Within DFT-r2SCAN, triclinic WCuO4 (calculated at 600 K) is found to have a κ_lat of 3.5 W/mK, a κ_L (isotopically pure) of 3.5 W/mK, a lattice thermal conductivity of a polycrystal with 100 nm grains of 2.9 W/mK, a thermal diffusivity due to phonons of 1.0 mm²/s, a C_V per unit volume of 3.40 MJ/(m³ K) and a heat-capacity-weighted anharmonic phonon linewidth as a percentage of frequency of 3.9.